DFT-r2SCAN predicts that YbCuAl2 (R-3m) has an average vibrational frequency of the ytterbium atoms of 88 1/cm, an average vibrational frequency of the copper atoms of 129 1/cm and an average vibrational frequency of the aluminum atoms of 255 1/cm.
DFT-r2SCAN gives MgCs3H5 (I4/mcm, no. 140) an average vibrational frequency of the cesium atoms of 49 1/cm, an average vibrational frequency of the magnesium atoms of 208 1/cm and an average vibrational frequency of the hydrogen atoms of 694 1/cm.
DFT-r2SCAN predicts that Ga5Ba6O (R-3c, no. 167) has an average vibrational frequency of the barium atoms of 74 1/cm, an average vibrational frequency of the gallium atoms of 114 1/cm and an average vibrational frequency of the oxygen atoms of 209 1/cm.
DFT-r2SCAN gives BaNa2Si2O6 (P2_1, no. 4) an average vibrational frequency of the sodium atoms of 193 1/cm, an average vibrational frequency of the barium atoms of 97 1/cm, an average vibrational frequency of the silicon atoms of 588 1/cm and an average vibrational frequency of the oxygen atoms of 472 1/cm.
DFT-r2SCAN gives V8C7 (P4_332, no. 212) an average vibrational frequency of the vanadium atoms of 294 1/cm and an average vibrational frequency of the carbon atoms of 632 1/cm.
DFT-r2SCAN predicts that YbHCl (P4/nmm, no. 129) has an average vibrational frequency of the ytterbium atoms of 87 1/cm, an average vibrational frequency of the hydrogen atoms of 975 1/cm and an average vibrational frequency of the chlorine atoms of 174 1/cm.
r2SCAN+rVV10 predicts that InMgSb (Pnma, no. 62) has an average vibrational frequency of the magnesium atoms of 192 1/cm, an average vibrational frequency of the indium atoms of 67 1/cm and an average vibrational frequency of the antimony atoms of 94 1/cm.
r2SCAN+U gives olivine-type FeLiAsO4 an average vibrational frequency of the lithium atoms of 302 1/cm, an average vibrational frequency of the iron atoms of 201 1/cm, an average vibrational frequency of the arsenic atoms of 327 1/cm and an average vibrational frequency of the oxygen atoms of 453 1/cm.
r2SCAN+rVV10 predicts that AsSe2 (C2, no. 5) has an average vibrational frequency of the arsenic atoms of 155 1/cm and an average vibrational frequency of the selenium atoms of 134 1/cm.
r2SCAN+rVV10 predicts that K3Rb4CsI8 (R-3m, no. 166) has an average vibrational frequency of the cesium atoms of 62 1/cm, an average vibrational frequency of the rubidium atoms of 69 1/cm, an average vibrational frequency of the potassium atoms of 95 1/cm and an average vibrational frequency of the iodine atoms of 54 1/cm.
r2SCAN+rVV10 predicts that SiSeS (P21/c) has an average vibrational frequency of the silicon atoms of 381 1/cm, an average vibrational frequency of the selenium atoms of 147 1/cm and an average vibrational frequency of the sulfur atoms of 259 1/cm.
DFT-r2SCAN predicts that Pt3Ca2O8 (R-3m, no. 166) has an average vibrational frequency of the calcium atoms of 233 1/cm, an average vibrational frequency of the platinum atoms of 200 1/cm and an average vibrational frequency of the oxygen atoms of 488 1/cm.
r2SCAN+rVV10 predicts that AlInMnSe4 (I-4, no. 82) has an average vibrational frequency of the manganese atoms of 163 1/cm, an average vibrational frequency of the indium atoms of 125 1/cm, an average vibrational frequency of the aluminum atoms of 312 1/cm and an average vibrational frequency of the selenium atoms of 144 1/cm.
r2SCAN+rVV10 predicts that Ag3SbSe2S2 (C2) has an average vibrational frequency of the silver atoms of 74 1/cm, an average vibrational frequency of the antimony atoms of 146 1/cm, an average vibrational frequency of the selenium atoms of 135 1/cm and an average vibrational frequency of the sulfur atoms of 234 1/cm.
r2SCAN+rVV10 predicts that In2SnTe (I-42d) has an average vibrational frequency of the indium atoms of 105 1/cm, an average vibrational frequency of the tin atoms of 122 1/cm and an average vibrational frequency of the tellurium atoms of 98 1/cm.
r2SCAN+rVV10 gives hexagonal LiAl2O6H6Cl an average vibrational frequency of the lithium atoms of 377 1/cm, an average vibrational frequency of the aluminum atoms of 438 1/cm, an average vibrational frequency of the oxygen atoms of 499 1/cm, an average vibrational frequency of the hydrogen atoms of 1649 1/cm and an average vibrational frequency of the chlorine atoms of 116 1/cm.
r2SCAN+U predicts that Mo2La2O7 (I4_1/a, no. 88) has an average vibrational frequency of the lanthanum atoms of 132 1/cm, an average vibrational frequency of the molybdenum atoms of 232 1/cm and an average vibrational frequency of the oxygen atoms of 397 1/cm.
DFT-r2SCAN predicts that Bi2Ni4Zr2HfSb2 (I-42m, no. 121) has an average vibrational frequency of the hafnium atoms of 123 1/cm, an average vibrational frequency of the zirconium atoms of 181 1/cm, an average vibrational frequency of the nickel atoms of 196 1/cm, an average vibrational frequency of the bismuth atoms of 103 1/cm and an average vibrational frequency of the antimony atoms of 146 1/cm.
DFT-r2SCAN gives RhCdF6 (R-3, no. 148) an average vibrational frequency of the cadmium atoms of 122 1/cm, an average vibrational frequency of the rhodium atoms of 279 1/cm and an average vibrational frequency of the fluorine atoms of 294 1/cm.
r2SCAN+rVV10 gives Fr2LiBiBr6 (Fm-3m) an average vibrational frequency of the francium atoms of 37 1/cm, an average vibrational frequency of the lithium atoms of 196 1/cm, an average vibrational frequency of the bismuth atoms of 87 1/cm and an average vibrational frequency of the bromine atoms of 81 1/cm.
DFT-r2SCAN predicts that CrCoS3 (P2_1/m, no. 11) has an average vibrational frequency of the cobalt atoms of 244 1/cm, an average vibrational frequency of the chromium atoms of 221 1/cm and an average vibrational frequency of the sulfur atoms of 281 1/cm.
r2SCAN+U predicts that VO2 (C2/m, no. 12) has an average vibrational frequency of the vanadium atoms of 326 1/cm and an average vibrational frequency of the oxygen atoms of 453 1/cm.
DFT-r2SCAN predicts that Ga4Co5Mn (P4/mmm, no. 123) has an average vibrational frequency of the manganese atoms of 236 1/cm, an average vibrational frequency of the cobalt atoms of 203 1/cm and an average vibrational frequency of the gallium atoms of 191 1/cm.